Calculated properties

A (001) slab of LaIrAgSn2 (P4/nmm, no. 129) was studied in learned potential, on a structure that it relaxed and DFT didn't, where its adsorption energy of C by a learned potential, which relaxed the structure equals 3.08 eV, its adsorption energy of CH3 by a learned potential, which relaxed the structure equals 0.93 eV and its adsorption energy of C less that of CH3 by a learned potential, which relaxed the structure equals 2.15 eV.